Calculated properties

We ran PET-OMAD-S+D3(BJ) (machine-learned potential) on BiSbS3 (#31) and found that its unit cell volume (20 atoms) is 447.0 Å³ and its volume per atom is 22.35 Å³.
We ran r2SCAN on In4Ga4Sn (I4/mmm) and found that its cell volume V is 411.1 Å³ and its number of atoms in the cell is 18.
We ran PBE on zirconium(IV) oxide (#60) and found that its cell volume is 151.4 Å³ and its number of atoms in the cell is 12.
When chalcopyrite silver gallium disulfide (#122) is calculated with SevenNet-l3i5 (machine-learned potential), the unit cell volume (16 atoms) is 355.1 Å³.
When PbS3 (#11) is calculated with r2SCAN+rVV10, the volume of the conventional unit cell is 213.1 Å³ and the number of formula units Z is 2.
We ran HSE06 on hematite (diiron trioxide) and found that its volume of the unit cell (hexagonal axes, Z = 6) is 300.9 Å³ and its volume per atom is 10.03 Å³.
When AlGa2InSb4 (#25) is calculated with PBEsol, the unit cell volume is 241.5 Å³ and the number of formula units Z is 1.
We ran r2SCAN on Pt15RuSi8 (#216) and found that its unit cell volume (96 atoms) is 1467 Å³.
We ran LDA on Hf4CO3 (#123) and found that its conventional cell volume is 90.45 Å³ and its number of formula units Z is 1.
We ran PBEsol on ZnAl3Ru6Ta2 (#107) and found that its unit-cell volume (Z = 2) is 336.6 Å³.
When Sn4HgS5 (#166) is calculated with r2SCAN+SOC, the unit-cell volume (hexagonal axes) is 711.6 Å³ and the number of formula units Z is 3.
We ran r2SCAN+rVV10 on Ge3Cl8 (#14) and found that its conventional cell volume (Z = 2) is 533.8 Å³.
We ran BEEF-vdW on LiNa3Se2 (#115) and found that its unit cell volume is 149.9 Å³ and its number of formula units Z is 1.
When Nb7GaNa26O32 (#1) is calculated with r2SCAN, the unit-cell volume (66 atoms) is 798.6 Å³.
We ran r2SCAN on ordered MgS0.25Se0.5Te0.25 (#115) and found that its conventional cell volume is 216.0 Å³ and its number of atoms in the cell is 8.
We ran r2SCAN on BeSrGeO4 (#82) and found that its cell volume V (14 atoms) is 185.5 Å³.
When chromium(III) vanadate (#65) is calculated with r2SCAN, the unit cell volume (12 atoms) is 115.1 Å³ and the volume per atom is 9.590 Å³.
When CdZn8Fe3P8O32 (#2) is calculated with r2SCAN+U, the unit cell volume is 640.1 Å³, the number of atoms in the cell is 52 and the volume per atom is 12.31 Å³.
We ran PBE on Nb5C2N3 (#166) and found that its volume of the unit cell (hexagonal axes) is 329.6 Å³ and its number of formula units Z is 3.
When Ge2C (#141) is calculated with PET-OMat-S (machine-learned potential), the volume of the conventional unit cell (Z = 4) is 187.0 Å³.
We ran SevenNet-l3i5 (machine-learned potential) on Ni7Ge (#187) and found that its unit-cell volume is 88.95 Å³ and its number of atoms in the cell is 8.
We ran optB86b-vdW on NaMnF3 (Pnma) and found that its cell volume (20 atoms) is 254.2 Å³ and its volume per atom is 12.71 Å³.
When TaZrC2 (#74) is calculated with MACE-MPA-0 (machine-learned potential), the unit cell volume is 385.1 Å³ and the number of formula units Z is 8.
When Cu4PdLa (#65) is calculated with PBEsol, the unit cell volume (Z = 2) is 186.6 Å³.
When Li2ClBr (P-4m2) is calculated with vdW-DF3-opt2, the conventional cell volume is 89.63 Å³ and the number of formula units Z is 1.
When CuCeTlSe3 (#63) is calculated with r2SCAN+rVV10, the unit-cell volume (24 atoms) is 624.5 Å³.
When PrB4C2 (I4/mmm) is calculated with r2SCAN, the cell volume V (14 atoms) is 122.9 Å³.
When MnSbO4 (#2) is calculated with PBE, the volume of the unit cell (12 atoms) is 135.8 Å³.
We ran r2SCAN on Hf3Al2N5 (#194) and found that its unit cell volume is 234.0 Å³ and its number of formula units Z is 2.
We ran r2SCAN+rVV10 on CdI2-type magnesium diiodide and found that its unit cell volume is 102.8 Å³ and its number of formula units Z is 1.
We ran r2SCAN on wadeite-type SnK2Si3O9 and found that its unit cell volume is 411.0 Å³ and its number of atoms in the cell is 30.
When Al3Ga2Sc (#115) is calculated with r2SCAN+SOC, the volume of the conventional unit cell is 108.0 Å³ and the number of formula units Z is 1.